* BiGaN2 (P3m1): PBE volume of the conventional unit cell 67.68 Å³, number of formula units Z 1
* V₂MnNa₂Se₆ (C2/m, no. 12): r²SCAN unit cell volume (Z = 2) 489.9 Å³
* ZnAs₂O₃Cl₂ (P2₁2₁2₁, no. 19): r²SCAN+D4 conventional cell volume (Z = 4) 567.0 Å³
* HgMgO₂ (P3m1, no. 156): PBEsol cell volume 57.11 Å³, number of formula units Z 1
* SnS₂ (tin disulfide) (R3̄m, no. 166): HSE06+D3 volume of the unit cell (hexagonal axes, Z = 6) 392.4 Å³
* GeAs₂O₅ (P2₁, no. 4): r²SCAN volume of the conventional unit cell 269.1 Å³, number of formula units Z 2
* Sr₃BaO₈ (Fmmm, no. 69): HSE06 unit cell volume 766.8 Å³, number of atoms in the cell 48, volume per atom 15.97 Å³
* spinel Cr₂CuTe₄: r²SCAN+rVV10 unit cell volume (Z = 8) 1383 Å³
* Al₂O₃ (aluminum oxide) (R3m, no. 160): PET-MAD-S 1.6 (machine-learned potential) cell volume V (hexagonal axes, Z = 3) 135.9 Å³
* W₄Nb (I4/m, no. 87): r²SCAN conventional cell volume 162.5 Å³, number of formula units Z 2
* Sn₃Ag₂Au (Cmmm, no. 65): PET-OMat-S (machine-learned potential) cell volume V 270.1 Å³, number of atoms in the cell 12
* AuTaTiC (R3m, no. 160): r²SCAN+rVV10 unit cell volume (hexagonal axes, Z = 3) 170.2 Å³
* beta-hafnium nitride bromide (R3̄m, no. 166): r²SCAN+D3(BJ) conventional cell volume (hexagonal axes) 330.0 Å³, number of formula units Z 6
* ZnPtY₂ (P4/mmm, no. 123): PBEsol unit cell volume 84.65 Å³, number of formula units Z 1
* SnFeSe₃ (P1̄, no. 2): r²SCAN+rVV10 unit-cell volume 2940 Å³, number of atoms in the cell 120
* HgAg₂GeSSe₃ (Cm, no. 8): PBEsol cell volume V 398.0 Å³, number of atoms in the cell 16
* scheelite-type cesium perrhenate: r²SCANh cell volume (Z = 4) 512.4 Å³
* Al₅GaIr₆ (Cmmm, no. 65): PBEsol cell volume V (24 atoms) 322.1 Å³
* α-cristobalite-like CO2 (P41212): WC cell volume V 90.47 Å³, number of atoms in the cell 12
* RbAg2SbS4 (P3221): rVV10 unit-cell volume 653.8 Å³, number of formula units Z 3
* TaCuS₃ (Pnma, no. 62): r²SCAN cell volume V (20 atoms) 398.2 Å³, volume per atom 19.91 Å³
* Ga₁₅CuAs₁₅I (Cm, no. 8): r²SCANh cell volume 1469 Å³, number of formula units Z 2, volume per atom 22.96 Å³
* CdCaCsI₅ (C2/c, no. 15): r²SCAN+rVV10 cell volume 1460 Å³, number of atoms in the cell 32, volume per atom 45.61 Å³
* farringtonite trimagnesium phosphate: HSE06 cell volume V (26 atoms) 319.3 Å³
* NiAs-type SnPt (P6₃/mmc, no. 194): LDA volume of the unit cell (4 atoms) 78.84 Å³
* Sn₂ZnNi₉ (P4/mmm, no. 123): PBEsol unit cell volume 143.3 Å³, number of formula units Z 1
* Mg₂TeO₅ (C2/c, no. 15): r²SCAN cell volume 354.6 Å³, number of formula units Z 4
* sphalerite-type cadmium telluride: PBEsol volume of the conventional unit cell (8 atoms) 273.7 Å³, volume per atom 34.21 Å³
* Ga3P2Sb (Cm): r²SCAN volume of the unit cell 548.4 Å³, number of formula units Z 4
* Cu₂V₃ (I4/mmm, no. 139): N12 unit-cell volume (Z = 2) 124.7 Å³, volume per atom 12.47 Å³
* AlGa₃N₄ (P4̄3m, no. 215): r²SCAN unit cell volume 89.04 Å³, number of formula units Z 1
* W2AlRh (Pmm2): PET-OMat-S (machine-learned potential) unit cell volume (Z = 1) 61.06 Å³